{"compound": "triclinic C24H16Cl4Hg2N6", "space_group": "P-1", "method": "r²SCAN+rVV10 shifted to the HSE06 gap", "refractive index at long wavelengths": 1.93, "electronic permittivity": 3.71, "refractive index at 589 nm": 2.02, "birefringence at long wavelengths": 0.263, "birefringence at 589 nm": 0.354, "Abbe number": 11}
{"compound": "triclinic C6H8O4", "space_group": "P1", "method": "r²SCAN+rVV10 shifted to the HSE06 gap", "refractive index at long wavelengths": 1.62, "electronic permittivity": 2.64, "refractive index at 589 nm": 1.65, "birefringence at long wavelengths": 0.278, "birefringence at 589 nm": 0.305, "Abbe number": 42}
{"compound": "tetragonal KLiMnI4", "space_group": "I-4", "method": "r²SCAN+U+rVV10 shifted to the HSE06 gap", "refractive index at long wavelengths": 1.86, "electronic permittivity": 3.45, "refractive index at 589 nm": 1.91, "birefringence at long wavelengths": 0.096, "birefringence at 589 nm": 0.109, "Abbe number": 22}
{"compound": "triclinic KAg2NbBr8", "space_group": "P-1", "method": "r²SCAN+rVV10 shifted to the HSE06 gap", "refractive index at long wavelengths": 2.49, "electronic permittivity": 6.21, "refractive index at 589 nm": 2.48, "birefringence at long wavelengths": 0.340, "birefringence at 589 nm": 0.701, "onset of direct absorption at 1 per μm [eV]": 0.95}
{"compound": "triclinic Cs2PSe5", "space_group": "P-1", "method": "r²SCAN+rVV10 shifted to the HSE06 gap", "refractive index at long wavelengths": 2.24, "electronic permittivity": 5.01, "refractive index at 589 nm": 2.44, "birefringence at long wavelengths": 0.265, "birefringence at 589 nm": 0.342, "onset of direct absorption at 1 per μm [eV]": 2.45}
{"compound": "K2Mn3(HPO3)4", "space_group": "R-3m", "method": "r²SCAN+U shifted to the HSE06 gap", "refractive index at long wavelengths": 1.66, "electronic permittivity": 2.75, "refractive index at 589 nm": 1.67, "birefringence at long wavelengths": 0.012, "birefringence at 589 nm": 0.012, "Abbe number": 61}
{"compound": "triclinic C14H21NO3Si", "space_group": "P-1", "method": "r²SCAN+rVV10 shifted to the HSE06 gap", "refractive index at long wavelengths": 1.70, "electronic permittivity": 2.88, "refractive index at 589 nm": 1.75, "birefringence at long wavelengths": 0.252, "birefringence at 589 nm": 0.313, "Abbe number": 18}
{"compound": "monoclinic Rb2CaHg2Se4", "space_group": "C2/m", "method": "r²SCAN+rVV10 shifted to the HSE06 gap", "refractive index at long wavelengths": 2.42, "electronic permittivity": 5.85, "refractive index at 589 nm": 2.76, "birefringence at long wavelengths": 0.138, "birefringence at 589 nm": 0.326, "onset of direct absorption at 1 per μm [eV]": 1.81}